Computed values

GW (G₀W₀@r2SCAN) predicts that rhombohedral HoOCl (No. 166) (start: r²SCAN) (remark: 4f levels left out) has a calculated bandgap energy of 6.97 eV.